Simulation summary

According to r²SCAN, cubic LiTiCoSi (#216) has a unit cell volume (16 atoms) of 185.3 Å³. According to GGA-PBEsol, triclinic In4Hf2GeO12 (#1) has a unit cell volume of 226.0 Å³ and a number of atoms in the cell of 19. At the HSE level, orthorhombic AlGaSSe2 (#25) shows a unit cell volume of 552.0 Å³ and a number of formula units Z of 4. According to PET-OMAD-S (machine-learned potential), tetragonal KMgAs (#129) has a unit cell volume of 158.1 Å³ and a number of formula units Z of 2. According to RPBE+D3, simple cubic Bi (Pm-3m) has a unit cell volume (1 atom) of 34.47 Å³ and a volume per atom of 34.47 Å³. At the r²SCAN level, rhombohedral RhPt (#166) shows a unit cell volume (hexagonal axes) of 174.4 Å³, a number of atoms in the cell of 12 and a volume per atom of 14.54 Å³. According to r²SCAN+D3(BJ), monoclinic TaV2SnS8 (#10) has a unit cell volume of 238.3 Å³ and a number of formula units Z of 1. According to r²SCAN, cubic Ba3Ru4Ga4 (#217) has a unit cell volume of 496.3 Å³ and a number of atoms in the cell of 22. According to PET-MAD-S 1.6+D3(BJ) (machine-learned potential), InGaO3 (R3c) has a unit cell volume (hexagonal axes, 30 atoms) of 326.8 Å³. According to r²SCAN+rVV10, monoclinic Cm2SeCl4 (#15) has a unit cell volume of 704.5 Å³ and a number of atoms in the cell of 28. According to r²SCAN, Ni3S4 (Fd-3m) has a unit cell volume of 827.0 Å³ and a number of atoms in the cell of 56. According to GGA-PBE, LuZr3 (Pm-3m) has a unit cell volume (4 atoms) of 97.04 Å³ and a volume per atom of 24.26 Å³. According to r²SCAN+D3(BJ), Sb3GaSe4Te2 (Cm) has a unit cell volume (Z = 2) of 559.1 Å³ and a volume per atom of 27.96 Å³. At the r²SCAN+rVV10 level, monoclinic WTe2 (#12) shows a unit cell volume (Z = 4) of 318.0 Å³ and a volume per atom of 26.50 Å³. At the rVV10 level, rhombohedral Na2TcI6 (#148) shows a unit cell volume (hexagonal axes) of 930.4 Å³, a number of atoms in the cell of 27 and a volume per atom of 34.46 Å³. According to r²SCAN, rhombohedral AlCr(BO3)2 (#148) has a unit cell volume (hexagonal axes, Z = 3) of 248.4 Å³ and a volume per atom of 8.280 Å³.